DFT results

1. Zn4IrCu (I4/mmm, #139): BEEF-vdW cell volume (Z = 2) 208.0 Å³
2. Nb2NCl2 (R-3m, #166): rev-vdW-DF2 cell volume (hexagonal axes) 255.5 Å³, number of atoms in the cell 15
3. Hg3Zn3Se4Te2 (Cm): r²SCANh cell volume (24 atoms) 667.3 Å³
4. Ta3W2Al6 (Cmmm, #65): EAM (force field) (remark: doubtful: it relaxed to a cell whose proportions differ from the given one's by over 8%) cell volume 392.5 Å³, number of formula units Z 2, volume per atom 17.84 Å³
5. ScZr2Se3 (P-3m1, #164): DFT-r2SCAN cell volume (6 atoms) 122.7 Å³, volume per atom 20.45 Å³
6. ScCoNiIn (F-43m, #216): DFT-r2SCAN cell volume (16 atoms) 244.2 Å³
7. LiRh2Si (Immm, #71): TM cell volume 94.31 Å³, number of atoms in the cell 8
8. ZnGa4ON4 (Cmc21): DFT-r2SCAN cell volume (40 atoms) 460.4 Å³, volume per atom 11.51 Å³